Calculated properties

La2O11Te4 (C2/c), 300 K by r²SCAN => κ_L 1.6 W/m·K, isotopically pure κ_ph 1.6 W/m·K, lattice thermal conductivity including grain-boundary scattering (100 nm grains) 1.3 W/m·K, lattice thermal diffusivity (D_lat) 0.75 mm²/s, volumetric specific heat at constant volume 2.07 MJ/(m³ K), anharmonic linewidth/frequency (heat-capacity-weighted, %) 3.3
N3WY (R3c), 600 K by r²SCAN => κ_L 4.0 W/m·K, isotopically pure κ_ph 4.0 W/m·K, lattice thermal conductivity including grain-boundary scattering (100 nm grains) 3.2 W/m·K, lattice thermal diffusivity (D_lat) 1.3 mm²/s, volumetric specific heat at constant volume 3.10 MJ/(m³ K), anharmonic linewidth/frequency (heat-capacity-weighted, %) 4.9
FeO6SrTe (C2), 300 K by r²SCAN+U => κ_L 6.3 W/m·K, isotopically pure κ_ph 6.3 W/m·K, lattice thermal conductivity including grain-boundary scattering (100 nm grains) 4.5 W/m·K, lattice thermal diffusivity (D_lat) 2.8 mm²/s, volumetric specific heat at constant volume 2.28 MJ/(m³ K), anharmonic linewidth/frequency (heat-capacity-weighted, %) 1.5
silver(III) oxide (Fdd2), 600 K by r²SCAN => κ_L 10 W/m·K, isotopically pure κ_ph 10 W/m·K, lattice thermal conductivity including grain-boundary scattering (100 nm grains) 6.8 W/m·K, lattice thermal diffusivity (D_lat) 3.4 mm²/s, volumetric specific heat at constant volume 3.09 MJ/(m³ K), anharmonic linewidth/frequency (heat-capacity-weighted, %) 1.3